Computed values

ZnScGaS₃Te (space group P1); DFT (PBEsol); conventional cell volume: 169.8 Å³; number of atoms in the cell: 7
Sr4Zn2N2AsP (space group Pm); DFT (PBEsol); unit-cell volume: 216.6 Å³; number of formula units Z: 1; volume per atom: 21.66 Å³